Formula & Symmetry & Case & Method & Remark & Result \\
\hline
LiZnCl3 & C2/m, monoclinic & - & HSE06 & - & calculated least direct gap 6.09 eV \\
YCuOSe & P4/nmm, tetragonal & yttrium-on-copper antisite defect (Y_{Cu}) & r2SCAN with HSE06 band edges & - & transition level above valence band (+2/+1) 1.34 eV; transition level below conduction band (+2/+1) 1.09 eV; transition level above valence band (+1/0) 1.59 eV; transition level below conduction band (+1/0) 0.84 eV; transition level above valence band (0/-1) 2.02 eV; transition level below conduction band (0/-1) 0.41 eV \\
YPd & Cmcm, orthorhombic & +2.4% [010] uniaxial strain, lateral dimensions fixed & MACE-MPA-0 (machine-learned potential) & - & lowest optical phonon at the zone centre (negative if imaginary) 84.54 cm⁻¹ \\
TiNiIn & P63/mmc, hexagonal & - & r2SCAN & metallic, and in good metals electrons carry most of the heat & electronic thermal conductivity by Wiedemann Franz at 300 K 19 W/(m K); bulk over shear modulus 2.29; longitudinal sound speed 5.27 km/s; transverse sound speed 2.77 km/s; mean sound speed 3.10 km/s; Debye temperature 369 K; minimum lattice thermal conductivity 0.96 W/(m K) \\